Simulation summary

1. Cu7Ge (Fm-3m): DFT-r2SCAN electron-phonon coupling strength λ 0.207, electronic mean free path at T = 300 K 19.50 nm
2. Al3Ag (P2/c): DFT-r2SCAN electron-phonon coupling strength λ 0.445, electronic mean free path at T = 300 K 13.29 nm
3. AlCu4Zr (F-43m): DFT-r2SCAN electron-phonon coupling strength λ 0.462, electronic mean free path at T = 300 K 3.984 nm
4. Co2LaB2 (Fddd), at the lattice parameters of YCo2B2: DFT-r2SCAN electron-phonon coupling strength λ 0.359, electronic mean free path at T = 300 K 5.906 nm
5. MoAlSi (Fdd2), on the lattice of TaAlSi: DFT-r2SCAN electron-phonon coupling strength λ 0.452, electronic mean free path at T = 300 K 3.806 nm
6. dimolybdenum nitride (Pmmn): DFT-r2SCAN electron-phonon coupling strength λ 0.437, electronic mean free path at T = 300 K 5.567 nm
7. RuY (Pm-3m): DFT-PBEsol electron-phonon coupling strength λ 0.278, electronic mean free path at T = 300 K 13.02 nm
8. PdNb3 (Cmmm): DFT-PBEsol electron-phonon coupling strength λ 0.607, electronic mean free path at T = 300 K 4.920 nm